Computed values

Within r2SCAN+rVV10, germanium niobium titanium oxide glass (Ge0.63Nb0.29Ti0.08O2.145) (remark: a learned potential made the glass; the cells have voids) is found to have a glass-limit thermal conductivity at room temperature from Cahill's formula of 0.73 W/m·K, a Cahill-Pohl minimum thermal conductivity at high temperature of 0.78 W/m·K, a longitudinal sound velocity of 4.07 km/s and a transverse speed of sound of 2.32 km/s.